ζ-MnZn$_{13}$ was studied in r2SCAN, where its net moment per formula unit equals 0.00 μB. Sr$_{16}$Hf$_{15}$PoO$_{48}$ in P$\bar{1}$, #2 was studied in r2SCAN0, where its magnetic moment per formula unit equals 0.00 μB. Os$_{3}$Ge in Pm$\bar{3}$m, #221 was studied in PBEsol+SOC (remark: another spin order may be lower), where its net moment equals 0.50 μB/formula unit. Within BEEF-vdW, Cu$_{7}$Fe in I4/mmm, #139 is found to have a magnetic moment of 0.00 μB/formula unit. NaCaVO$_{4}$ in Cmcm, #63 was studied in r2SCAN, where its total magnetic moment equals 0.00 μB per formula unit. Within HSEsol, LuCu$_{2}$ScS$_{4}$ in P3m1, #156 is found to have a total magnetic moment per formula unit of 0.00 μB. CuNiF$_{4}$ in P2$_{1}$/c, #14 was studied in r2SCAN+U, where its total magnetic moment equals 0.00 μB per formula unit. Within r2SCAN, ZnBe15O16 in P3m1 is found to have a net magnetic moment of 0.00 μB/formula unit. Y$_{5}$Hf$_{3}$N$_{8}$ in R$\bar{3}$m, #166 was studied in r2SCAN, where its magnetic moment per formula unit equals 0.00 μB. Within HSE06, Fe$_{4}$CoAl in P4/mmm, #123 is found to have a total magnetic moment per formula unit of 12.89 μB. MnHg4O5 in P3m1 was studied in PBE+U, where its magnetic moment equals 0.02 μB per formula unit. Ta$_{3}$BAs$_{2}$ in P6$_{3}$/mmc, #194 was studied in PBE, where its total spin moment equals 0.00 μB/formula unit.